First-principles data

orthorhombic CoFe2Pd (Pmmm)
functional: GGA-PBEsol
remark: another spin order may be lower
total magnetic moment: 7.31 μB/formula unit

monoclinic CoSb2Se4 (C2/m)
functional: r²SCAN+rVV10
magnetic moment: 0.00 μB/formula unit